DFT results

crystal; symmetry; theory; result; experimental value
Ag₃PO₄; C2/c; DFT-r2SCAN; enthalpy of formation -1.23 eV/atom; Ag3PO4 (P-43n): formation enthalpy -988.31 kJ/mol
AgHg2GaSe2S2; P1; DFT-r2SCAN; average volume per atom 25.4 Å^3/atom; -
LiAu2; Cmcm; DFT-r2SCAN; "L* 87; redness (a*) -4; b* coordinate in CIELAB colour space 13; C* (CIELAB color) 14"; -
NaBaTeF; P4/nmm; r2SCAN+rVV10; "shear modulus 19 GPa; Young's modulus of elasticity 49 GPa"; -